Calculated properties

With HSE, we obtain for TiRu2 (No. 187) (constrained to the MoRu2 lattice) a calculated band gap of 0.0 eV.
Calculations on MnTeBr (No. 59) with HSE yield a calculated band gap of 0.0 eV.